Aurivillius-phase W<sub>2</sub>Bi<sub>2</sub>O<sub>9</sub> in Pbcn, neutral vacancy on the tungsten sublattice (VW), under tungsten-rich conditions | DFT (r2SCAN) | Δμ<sub>tot</sub>: 0.0 μB
SrO in P6<sub>3</sub>/mmc | DFT (r2SCAN) | largest phonon frequency in the Brillouin zone: 478 1/cm | DOS-weighted average phonon frequency ω<sub>av</sub>: 225 1/cm | Debye temperature θ<sub>D</sub> from the average phonon frequency: 431 K | width of the widest forbidden frequency range between phonon bands: 0 1/cm | zero-point vibrational energy: 41.8 meV per atom | constant-volume specific heat (Cv, 298 K): 0.431 J g⁻¹ K⁻¹; vs lab value: SrO (rock salt, Fm-3m): Debye temperature = 437.8 K (298 K, from elastic constants, Hill average of single-crystal elastic constants, ultrasonic pulse)
NbHfCo<sub>4</sub>Si<sub>4</sub> in Cmmm, +1.6% axial strain in the [100] direction | DFT (r2SCAN) | lowest zone-centre optic mode frequency (negative when imaginary): 116.2 1/cm
AgAc<sub>2</sub>SbO<sub>6</sub> in C2/m | DFT (r2SCAN) | electron density-of-states effective mass: 0.37 m₀ | N<sub>C</sub> (300 K): 5.6e+18 per cm³ | energy separation to the next conduction band: 2.07 eV | hole effective mass: 1.4 m₀ | density-of-states mass m<sub>d</sub>* for holes: 3.2 m₀ | valence band effective density of states N<sub>v</sub> at 300 K: 1.4e+20 per cm³
Cd<sub>2</sub>PdBa in Cmcm | r2SCAN with the coupling to phonons | Sommerfeld coefficient γ (r2SCAN, SOC-corrected where applicable): 6.74 mJ/(mol K²)
NbCoO<sub>4</sub> in C2/m | r2SCAN+U | Nb–O nearest-neighbor distance: 1.78 Å | Co–O nearest-neighbor distance: 1.86 Å
Sn<sub>2</sub>Rh<sub>2</sub>Mg<sub>7</sub> in Immm | DFT (r2SCAN) | real dielectric function ε<sub>1</sub>(633 nm): -1.9 | Im(ε) at 633 nm: 19
WNbSe<sub>2</sub>Te<sub>2</sub> in P3m1, (0001) biaxial strain, ε = +0.5% | vdW-DF-cx (remark: doubtful: the average over energy may be far from the value at the Fermi level itself, and can even change the other way) | D(E) averaged from about 0.4 eV below to about 0.4 eV above E<sub>F</sub>: 0.462 states/eV per atom
HfZrS3Te in Cm, -0.75% biaxial strain in the (100) plane | r2SCAN+D3(BJ) | lowest zone-centre optic mode frequency (negative when imaginary): 65.94 1/cm
Al<sub>2</sub>Sr<sub>3</sub> in Cmmm | DFT (r2SCAN) | unscreened plasma energy of the conduction electrons: 2.53 eV | lowest principal unscreened plasma frequency: 2.22 eV | first (lowest) plasmon energy: 9.49 eV | localised surface plasmon Q factor (−ε<sub>1</sub>/ε<sub>2</sub>) for 633 nm light: 0.36 | opaque-surface solar absorptance α<sub>sol</sub>: 46 % | fraction of daylight transmitted by a 10-nm-thick film: 42 %
Bi<sub>2</sub>Sn<sub>8</sub>AsP<sub>3</sub> in Pm | DFT-PBEsol | volume: 25.4 Å^3/atom
tetragonal BaO<sub>2</sub>(001)/hexagonal ZnO(11-20) | r2SCAN+rVV10 with HSE06 band edges | E<sub>v</sub>(BaO<sub>2</sub>) - E<sub>v</sub>(ZnO): -0.185 eV | E<sub>c</sub>(BaO<sub>2</sub>) - E<sub>c</sub>(ZnO): 1.15 eV
R-phase FeBiO<sub>3</sub> | r2SCAN+U | net magnetization: 0.00 Bohr magnetons per atom; vs lab value: FeBiO3 (perovskite): saturation moment per atom = 0.01 μB (in a saturating field, 5 K, weak ferromagnetism of canted antiferromagnet, epitaxial film, SQUID magnetometry)
C13H12F3N5 in P-1 | r2SCAN+rVV10 | formation enthalpy: -0.21 eV atom⁻¹
Zn<sub>4</sub>Ni<sub>15</sub>Co in P4/mmm | r2SCAN with spin–orbit coupling | orbital magnetic moment of cobalt with spins along c: 0.074 μB | orbital moment per Co atom (M ∥ a): 0.070 μB
Tl<sub>6</sub>TeO<sub>6</sub> (01-12) in R-3, TlO termination above Tl | DFT (r2SCAN) | surface energy γ: 0.20 J m⁻²